{"formula": "MgCdZn₂TeSe₃", "sg": "Pm, no. 6", "xc": "PBEsol", "volume of the unit cell [Å³]": 417.2, "number of formula units Z": 2, "volume per atom [Å³]": 26.07}
{"formula": "PbS", "sg": "R3m", "xc": "HISS", "volume of the unit cell (hexagonal axes, Z = 9) [Å³]": 569.1}